zinc-blende gallium antimonide (F-43m), +6.75% shear strain between [110] and [001] by r2SCAN meta-GGA => lowest Γ-point phonon frequency excluding acoustic modes (imaginary reported as negative) 213.1 1/cm